Bi7Zn16AlV8O48 (space group P1) was studied in HSE06, where its calculated energy gap including spin-orbit interaction equals 3.89 eV.

LaPtGa2Al4 (space group P4/mmm) was studied in r2SCAN, where its calculated energy gap including spin-orbit interaction equals 0.00 eV.